Calculated properties

At the r2SCAN meta-GGA level, Cu3OF5 (space group P1) shows a degree of transport spin polarisation of -84 %.
At the r2SCAN+rVV10 level, CsFePuS3 (space group P21/m) shows a degree of transport spin polarisation of 100 %.
According to r2SCAN+U, BaLa2Mn2O7 (space group I4/mmm) has a degree of transport spin polarisation of 100 %.
At the r2SCAN+U+rVV10 level, NaCu2HgCl6 (space group C2/c) shows a degree of transport spin polarisation of -100 %.
At the r2SCAN+rVV10 level, Ba2U3S8 (space group C2/m) shows a degree of transport spin polarisation of 100 %.
At the r2SCAN+rVV10 level, KCeInSe3 (space group P21/m) shows a degree of transport spin polarisation of -31 %.
According to r2SCAN+U+rVV10, Cs2KNiBr6 (space group P-3m1) has a degree of transport spin polarisation of 100 %.
At the r2SCAN meta-GGA level, Na2U2ZrS6 (space group C2/m) shows a degree of transport spin polarisation of 100 %.